Calculated properties

We ran r2SCAN on AlZn2MgCa [I-4m2] and found that its cell volume is 205.7 Å³ and its number of atoms in the cell is 10.
When HfNb2CN2 [C2/c] is calculated with PBEsol, the volume of the unit cell (24 atoms) is 264.2 Å³ and the volume per atom is 11.01 Å³.